Q: What does PBEsol+DMFT give for YFeGa in P4/nmm, #129?
A: The γ is 5.484 mJ/(mol K²).

Task: estimate the r²SCAN result for hexagonal close-packed zinc metal.
Answer: superconducting gap parameter Δ 0.073 meV, λ_L 26 nm, coherence length ξ 3100 nm, electronic heat capacity coefficient renormalised by electron-phonon coupling 0.65 mJ/(K² mol of formula units), total density of states at E_F (spin up + spin down) 0.19 per eV per atom and Drude plasma energy 9.3 eV
In the lab, it shows a Sommerfeld coefficient of 0.64 mJ/(mol K²) (low-temperature specific heat) and a plasma energy of 10.01 eV.

Q: What does r2SCAN+rVV10 give for ThRhSb in F-43m?
A: The vibrational entropy at 50 K is 16.8 J/(mol K), the vibrational entropy at 100 K is 49.8 J/(mol K), the vibrational entropy at 200 K is 95.4 J/(mol K), the vibrational entropy at 298 K is 123.9 J/(mol K), the vibrational entropy at 600 K is 175.5 J/(mol K) and the vibrational entropy at 1000 K is 213.6 J/(mol K).

Task: estimate the PBEsol+DMFT result for Hf3Ru4Zn in R-3m, #166.
Answer: γ 10.080 mJ/(mol K²)

Q: What does GGA-PBEsol give for lanthanum silver oxysulfide (LaAgOS) in Cmme, #67?
A: The mean linear thermal expansivity at 300 K is 11.82 ppm/°C, the average Grüneisen parameter at 300 K is 1.418, the constant-pressure heat capacity (Cp) at 300 K is 91.28 J/(mol K) and the S_298.15 is 128.20 J/(mol K).

Q: What does PBEsol+DMFT give for NbCr3C4 in Pm-3m, #221?
A: The γ is 40.904 mJ/(mol K²).

Task: estimate the PBEsol+DMFT result for SrNbS3 in Pm-3m.
Answer: γ 3.925 mJ/(mol K²)

Task: estimate the r²SCAN result for HfPt2Au in Pmmn, #59.
Answer: energy above the convex hull 36 meV per atom, cohesion energy 6.20 eV/atom, D(E_F) 0.35 per eV per atom, unrenormalized Sommerfeld coefficient γ_0 3.28 mJ/(mol K²), theoretical density 19.01 g/cm^3 and spin-orbit-corrected formation energy per atom -0.897 eV/atom